Calculated properties

Ca2RhNbO6 (P21/c)
functional: DFT-r2SCAN
unit-cell volume (Z = 2): 234.0 Å³
volume per atom: 11.70 Å³